crystal & space group & system & method & remark & result \\
\hline
ScDyS₃ & Pnma, #62 & temperature: 300, mass of: Dy, mass: 45.0 & Boltzmann equation in r²SCAN, with Dy's mass set to 45 & - & directionally averaged κL at 300 K from the r2SCAN phonon BTE with one element's mass altered 2.86 W/(m·K); largest principal value of the r2SCAN BTE lattice thermal conductivity tensor at 300 K with the mass of one element artificially altered 3.32 W/(m·K); lattice thermal conductivity along the least conductive direction at 300 K (BTE, r2SCAN, one element's atomic mass modified) 2.60 W/(m·K); r2SCAN-BTE phonon thermal conductivity anisotropy factor (highest/lowest direction) at 300 K after changing the atomic mass of one element 1.28; direction-averaged κL at 300 K without isotope scattering (r2SCAN phonon BTE, modified atomic mass for one element) 2.88 W/(m·K); mean relative phonon linewidth at 300 K (BTE, r2SCAN, one element's mass changed) 2.12 % \\
NbTa₂Te₂S₄ & P3m1, #156 & - & HSE06 hybrid DFT & - & theoretical VBM–CBM gap 0.0 eV \\
Mn₄YLaGe₄ & P4/mmm, #123 & - & r2SCAN meta-GGA & - & electric field gradient Vzz at Mn 0.33 ×10²¹ V/m²; (Vxx − Vyy)/Vzz at the Mn site 0.75; absolute value of the nuclear quadrupole coupling constant of manganese 2.62 MHz; max. NQR freq. (Mn) 0.723 MHz \\
Bi₃NiTh₅ & P6₃/mcm, #193 & (213̄0) face, NSP calculation & r2SCAN meta-GGA & - & work function 3.5 eV \\
Fe2Se3S & Pm & - & HSE06 hybrid DFT & - & electronic contribution to the dielectric constant 11.9; refractive index n 3.45; birefringence 0.535; below-gap reflectance 0.303; electronic polarisability 17.6 Å³ per formula unit \\
Cs3(HSeO4)(SeO4) & P21/m & (001) surface, ending in O over Cs, from the bulk band edges & r2SCAN meta-GGA & - & surface electron affinity (EA) 1.7 eV \\
HgGeBi₂ & I4̄2d, #122 & - & r2SCAN meta-GGA & - & D(E) averaged from about 0.4 eV below to about 0.4 eV above EF 0.213 states/eV per atom \\
melt-quenched amorphous O-Nb (28.6 at.% Nb, balance O) & - & missing O atom, avg. over sites & HSE06 hybrid DFT & this method failed its lab check; a learned potential made the glass; the carrier often lies away from the defect & transition level (2+/0) above Ev 3.74 eV; transition level (2+/0) below Ec 0.57 eV \\